DFT results

formula	symmetry	case	functional	result
Pb2SnSSe2	P-3m1	+1% biaxial strain in the (10-10) plane	BEEF-vdW	lowest ω_opt(Γ) (< 0 if imaginary) -45.90 cm-1
Ge₂Ti	I4/mmm	on the lattice of WGe2	DFT-PBEsol	lowest ω_opt(Γ) (< 0 if imaginary) 156.3 cm-1
GaN₂Sc	R3̄m	-2% uniaxial strain along [0001]	DFT-PBEsol	lowest ω_opt(Γ) (< 0 if imaginary) 145.9 cm-1; lattice thermal conductivity at 300 K, averaged over x, y and z 12.69 W/m-K; κph(300 K) perpendicular to the c axis 13.44 W/m-K; κph ∥ c at 300 K 11.18 W/m-K; isotropic average of the lattice thermal conductivity tensor at 300 K in the absence of isotopic disorder 12.78 W/m-K
S₅Se₃W₄	P3m1	at 1.5 GPa	HSE06+D3(BJ)	lowest ω_opt(Γ) (< 0 if imaginary) 25.56 cm-1
chalcopyrite CuGaSe₂	I4̄2d	-	PET-OMat-S (machine-learned potential)	lowest ω_opt(Γ) (< 0 if imaginary) 59.34 cm-1
AlNi₇	I4/mmm	+0.75% biaxial strain in the (100) plane	DFT-PBEsol	lowest ω_opt(Γ) (< 0 if imaginary) 149.2 cm-1
LuSbI6	C2	+1% biaxial strain in the (001) plane	HSE06+D3(BJ)	lowest ω_opt(Γ) (< 0 if imaginary) 37.66 cm-1
BiCd₃I₃	Pm	-	DFT-r2SCAN	lowest ω_opt(Γ) (< 0 if imaginary) 15.61 cm-1
GaNaP₂S₃Se₃	P1	-	HSE06+D3	lowest ω_opt(Γ) (< 0 if imaginary) 56.13 cm-1
Ca₂GaPd₃	R3̄m	-	DFT-r2SCAN	lowest ω_opt(Γ) (< 0 if imaginary) 84.65 cm-1
Sc3C2	R-3m	-	DFT-PBEsol	lowest ω_opt(Γ) (< 0 if imaginary) 128.3 cm-1
AlSeCl7	P1	at 2 GPa	r²SCAN+D3(BJ)	lowest ω_opt(Γ) (< 0 if imaginary) 54.33 cm-1